Simulation summary

wurtzite ZnS [P63mc]; PET-OMAD-S (machine-learned potential); unit cell volume (4 atoms): 76.91 Å³
LiCaNi2N2 [P-4m2]; r²SCAN; conventional cell volume: 75.84 Å³; number of formula units Z: 1
TiWAl [Fmm2]; GGA-PBEsol; unit cell volume (36 atoms): 563.1 Å³
Ba2Au4Ga3Al [P-4m2]; r²SCAN; unit cell volume: 228.0 Å³; number of formula units Z: 1; volume per atom: 22.80 Å³
BaPdSi [P2_13]; GGA-PBEsol; volume of the unit cell (12 atoms): 291.1 Å³
V2O3F [Amm2]; r2SCAN+U; unit-cell volume: 382.0 Å³; number of formula units Z: 6; volume per atom: 10.61 Å³
TiWGe4 [F222]; HSE; unit cell volume: 369.9 Å³; number of formula units Z: 4
Hf3Ni6Zn2Ga [Immm]; r²SCAN; unit cell volume: 326.3 Å³; number of formula units Z: 2
MnFe5Pt6 [Cmmm]; r²SCAN; unit cell volume: 337.0 Å³; number of atoms in the cell: 24
AgCd2InS4 [I-42m]; PET-MAD-S 1.6+D3(BJ) (machine-learned potential); conventional cell volume (Z = 2): 393.3 Å³
CaBeSi2As4 [I-4]; r²SCAN; conventional cell volume: 365.9 Å³; number of atoms in the cell: 16
MgHgCd2Se4 [I-42m]; r²SCAN; volume of the conventional unit cell: 453.4 Å³; number of formula units Z: 2; volume per atom: 28.34 Å³
Cd4BeS5 [I-4m2]; HSE; cell volume V: 458.0 Å³; number of formula units Z: 2
LuLi4 [I4/m]; HSE03; unit-cell volume (10 atoms): 221.3 Å³; volume per atom: 22.13 Å³
Sc3InYN5 [Imm2]; r2SCAN+SOC; unit cell volume: 246.1 Å³; number of atoms in the cell: 20
BaLaCuS2Se [Cmcm]; GGA-PBEsol; unit cell volume: 614.5 Å³; number of formula units Z: 4
La2HfO5 [Pnma]; HSE; unit cell volume (Z = 4): 495.4 Å³
Mg2Ga [R32]; MACE-MPA-0 (machine-learned potential); unit cell volume (hexagonal axes, 18 atoms): 372.4 Å³
LiUO3 [R-3c]; PBEsol+U; unit cell volume (hexagonal axes): 391.9 Å³; number of atoms in the cell: 30; volume per atom: 13.06 Å³
RbKSb2S4 [C2]; r2SCANh+SOC; unit-cell volume: 503.7 Å³; number of atoms in the cell: 16
tetragonal ZrO2; PBEsol+SOC; cell volume V (Z = 2): 66.53 Å³
rock-salt LaP; GGA-PBE; conventional cell volume: 221.8 Å³; number of atoms in the cell: 8; volume per atom: 27.72 Å³
Ba2AgAuAs2 [P-6m2]; PET-OMat-S (machine-learned potential); unit cell volume: 170.7 Å³; number of atoms in the cell: 6
K3ZnF5 [I4/mcm]; r²SCAN; unit cell volume (Z = 4): 597.2 Å³